DFT results

| Compound | Space group | Theory | Volume of the unit cell (Z = 4) [Å³] | Volume per atom [Å³] |
|---|---|---|---|---|
| H4B2O4 | P21/c | BEEF-vdW | 411.2 | 10.28 |